DFT results

Q: What does DFT (r2SCAN) give for Ca2Mg3Ni2 (C2/m)?
A: The stiffness coefficient c$_{44}$ is 37.4 GPa, the stiffness coefficient c$_{55}$ is 22.8 GPa, the stiffness coefficient c$_{66}$ is 27.6 GPa, the stiffness coefficient c$_{15}$ is 1.6 GPa, the stiffness coefficient c$_{25}$ is 5.3 GPa and the stiffness coefficient c$_{35}$ is 1.5 GPa.

Q: What does DFT (r2SCAN) give for Fe$_5$Ni$_6$Ga (#71)?
A: The stiffness coefficient c$_{11}$ is 235 GPa, the stiffness coefficient c$_{12}$ is 163 GPa, the stiffness coefficient c$_{13}$ is 143 GPa, the stiffness coefficient c$_{22}$ is 283 GPa, the stiffness coefficient c$_{23}$ is 158 GPa and the stiffness coefficient c$_{33}$ is 230 GPa.

Task: estimate the r2SCAN+U result for CaMoF$_5$ (#14).
Answer: stiffness coefficient c$_{44}$ 26.7 GPa, stiffness coefficient c$_{55}$ 19.4 GPa, stiffness coefficient c$_{66}$ 64.8 GPa, stiffness coefficient c$_{15}$ 5.4 GPa, stiffness coefficient c$_{25}$ 11.1 GPa and stiffness coefficient c$_{35}$ -11.5 GPa

Q: What does DFT (r2SCAN) give for LiLuW2O8 (P2/c)?
A: The stiffness coefficient c$_{46}$ is 14.9 GPa.

Task: estimate the DFT (r2SCAN) result for Ho(TeO$_3$)Cl (#62).
Answer: stiffness coefficient c$_{44}$ 22.0 GPa, stiffness coefficient c$_{55}$ 35.5 GPa and stiffness coefficient c$_{66}$ 5.1 GPa

Q: What does DFT (r2SCAN) give for Y$_3$InC$_3$ (#51)?
A: The stiffness coefficient c$_{11}$ is 129 GPa, the stiffness coefficient c$_{12}$ is 43.2 GPa, the stiffness coefficient c$_{13}$ is 55.3 GPa, the stiffness coefficient c$_{22}$ is 161 GPa, the stiffness coefficient c$_{23}$ is 48.6 GPa and the stiffness coefficient c$_{33}$ is 181 GPa.

Q: What does DFT (r2SCAN) give for Ca$_5$Au$_2$Cd (#140)?
A: The stiffness coefficient c$_{11}$ is 54.2 GPa, the stiffness coefficient c$_{12}$ is 27.9 GPa, the stiffness coefficient c$_{13}$ is 26.6 GPa, the stiffness coefficient c$_{33}$ is 45.6 GPa, the stiffness coefficient c$_{44}$ is 19.0 GPa and the stiffness coefficient c$_{66}$ is 20.6 GPa.

Q: What does DFT (r2SCAN) give for Ba$_8$SrPt$_4$ (#12)?
A: The stiffness coefficient c$_{44}$ is 10.6 GPa, the stiffness coefficient c$_{55}$ is 5.5 GPa, the stiffness coefficient c$_{66}$ is 8.5 GPa, the stiffness coefficient c$_{15}$ is 1.6 GPa, the stiffness coefficient c$_{25}$ is 3.0 GPa and the stiffness coefficient c$_{35}$ is -0.4 GPa.